DFT results

When pyrite-type NiS2 (space group Pa-3) is calculated with vdW-DF3-opt2 (remark: in its own antiferromagnetic order), the magnetization M is 0.00 μ_B/atom.
We ran GAM on tetragonal Fe6GaGe (space group #123) and found that its magnetization M is 1.91 μ_B/atom.
We ran r2SCAN on NiPt2Cu (space group Pmmm) and found that its magnetization M is 0.41 μ_B/atom.
We ran r2SCAN+U on trigonal U2NpO6 (space group #164) and found that its magnetization M is 0.78 μ_B/atom.